DFT results

Calculations on Be₂Si₃C₄ (space group P4̄2m) with DFT-HSE06 yield a cell volume (Z = 1) of 82.44 Å³.
Calculations on RbBC₇ (space group P6̄m2) with DFT-r2SCAN yield a unit cell volume (Z = 1) of 124.9 Å³.
Calculations on MgZr₂N (space group Cmcm) with r2SCAN+rVV10 yield a unit cell volume of 278.4 Å³, a number of atoms in the cell of 16 and a volume per atom of 17.40 Å³.
With DFT-r2SCAN, we obtain for LaPt₂ (space group Cmmm) a cell volume V (Z = 2) of 137.6 Å³ and a volume per atom of 22.94 Å³.
With DFT-r2SCAN, we obtain for Zr₃N₂ (space group R3̄c) a cell volume V (hexagonal axes) of 433.8 Å³ and a number of atoms in the cell of 30.
Calculations on La₂O₃ (lanthanum oxide) (space group Pbcn) with DFT-PBE yield a unit-cell volume (20 atoms) of 347.7 Å³ and a volume per atom of 17.39 Å³.
With DFT-PBE, we obtain for ScS (scandium monosulfide) (space group P6₃/mmc) a unit cell volume of 142.7 Å³ and a number of formula units Z of 4.
Calculations on MgTi₄N₅ (space group I4/m) with DFT-r2SCAN yield a unit cell volume (20 atoms) of 189.8 Å³.
With MACE-MPA-0 (machine-learned potential), we obtain for Al₂O₃ (alumina) (space group R3m) a unit cell volume (hexagonal axes, Z = 3) of 139.5 Å³.
With DFT-r2SCAN, we obtain for ZnAlON (space group Pca2₁) a unit cell volume (16 atoms) of 176.2 Å³.
With r2SCAN+rVV10, we obtain for CuNb₂Se₆ (space group C2/m) a unit cell volume (Z = 2) of 398.6 Å³.
Calculations on PbGe₃Si₄C₄Sn₄ (space group C2) with SevenNet-0 (machine-learned potential) yield a unit cell volume of 604.4 Å³ and a number of atoms in the cell of 32.
Calculations on PdMgF₆ (space group R3̄) with DFT (LDA) yield a unit cell volume (hexagonal axes, Z = 3) of 269.1 Å³ and a volume per atom of 11.21 Å³.
Calculations on MgGe2Bi2 (space group R-3m) with r2SCAN+rVV10 yield a unit cell volume (hexagonal axes, Z = 3) of 394.8 Å³ and a volume per atom of 26.32 Å³.
Calculations on CsRbLiCdF₆ (space group F4̄3m) with SevenNet-0 (machine-learned potential) yield a cell volume V of 671.1 Å³ and a number of formula units Z of 4.
With r2SCAN+rVV10, we obtain for Cs₄Zn₂SnGeTe₈ (space group P1̄) a conventional cell volume of 1276 Å³ and a number of formula units Z of 2.